DFT results

HfVMo [Imma] | DFT-r2SCAN | elastic shear modulus: 53.5 GPa | elastic modulus (E): 146 GPa | Poisson's ratio σ: 0.37 | density: 10.6 g/cm3 | inverse volume compressibility: 183 GPa | universal elastic anisotropy index: 0.13
Ag₄Co₃IrTe₈ [R-3m, #166], -1% biaxial strain parallel to (0001) | DFT-HSE06 | average volume per atom: 25.4 Å³/atom
Ti4MnIn3 [P4/mmm] | DFT-r2SCAN | zz component of the Mn electric-field-gradient tensor in its principal axis system: 3.30 ×10²¹ V/m² | (Vxx − Vyy)/Vzz at the Mn site: 0.00 | unsigned quadrupole coupling constant (QCC) of Mn: 26.3 MHz | highest zero-field quadrupole resonance frequency of the Mn nuclei: 7.89 MHz
ZnNi3S4 [P-43m] | DFT-PBEsol | theoretical band gap: 0.00 eV